First-principles data

Lu2ZrO5 in Cmcm, Zr-on-Lu antisite defect / r²SCAN with HSE06 band edges (remark: further charges may be stable) / emission bandwidth at 300 K for hole capture by a center of charge 0: 0.70 eV
ordered Mg0.25Zn0.75Se in I-42m, Se self-interstitial / r²SCAN with HSE06 band edges / 300 K emission peak width (FWHM) for capture of a CBM electron by the +1 charge state: 0.31 eV
CaSc2TiO6 in R3, Nb incorporated on the Ti sublattice / r²SCAN with HSE06 band edges (remark: further charges may be stable) / emission bandwidth at 300 K for hole capture by a center of charge 0: 0.66 eV
wurtzite AlAs in P63mc, Al on As's site / r²SCAN with HSE06 band edges / 300 K emission peak width (FWHM) for capture of a CBM electron by the 0 charge state: 0.28 eV
zincblende gallium(III) arsenide, P incorporated on the Ga sublattice / r²SCAN with HSE06 band edges / emission bandwidth at 300 K for hole capture by a center of charge 0: 0.25 eV
zinc-blende BeSe in F-43m, interstitial Se / r²SCAN with HSE06 band edges / 300 K emission peak width (FWHM) for capture of a CBM electron by the +1 charge state: 0.33 eV
zinc hexafluorotitanate (ZnTiF6) in R-3, Li incorporated on the Zn sublattice / r²SCAN with HSE06 band edges (remark: further charges may be stable) / 300 K emission peak width (FWHM) for capture of a CBM electron by the 0 charge state: 0.92 eV
2H-molybdenum disulphide in P63/mmc, N interstitial / r²SCAN+rVV10 with HSE06 band edges / 300 K emission peak width (FWHM) for capture of a CBM electron by the 0 charge state: 0.18 eV
stillwellite-type barium borophosphate, missing O atom, 3b: 0.96, 0, 1/6 / r²SCAN with HSE06 band edges (remark: further charges may be stable) / emission bandwidth at 300 K for hole capture by a center of charge +1: 1.14 eV
Al7BN8 in Cm, Zr incorporated on the Al sublattice, Wyckoff 4b, (x, y, z) = (0.34, 0.24, 0.17) / DD-RSH-CAM (remark: further charges may be stable) / emission bandwidth at 300 K for hole capture by a center of charge 0: 0.70 eV
Cu2Al2TeS3 in C2, F incorporated on the S sublattice, 4c site (0.25, 0.28, 0.74) / r²SCAN with HSE06 band edges / emission bandwidth at 300 K for hole capture by a center of charge -1: 0.32 eV
Ca2MgAs2 in Cmc21, interstitial Ca / r²SCAN+rVV10 with HSE06 band edges (remark: further charges may be stable) / emission bandwidth at 300 K for hole capture by a center of charge +1: 0.41 eV
Al3O3N in R-3m, C incorporated on the N sublattice / r²SCAN with HSE06 band edges / 300 K emission peak width (FWHM) for capture of a CBM electron by the 0 charge state: 0.77 eV
SrSnV2O8 in C2/c, missing O atom, Wyckoff position 8f (0.23, 0.23, 0.21) / r²SCAN with HSE06 band edges / emission bandwidth at 300 K for hole capture by a center of charge +1: 0.72 eV
OI-hafnia, missing Hf atom / r²SCAN with HSE06 band edges / 300 K emission peak width (FWHM) for capture of a CBM electron by the -3 charge state: 0.74 eV
Mg2HfO4 in C2/m, Al on Mg's site / r²SCAN with HSE06 band edges (remark: further charges may be stable) / emission bandwidth at 300 K for hole capture by a center of charge 0: 0.68 eV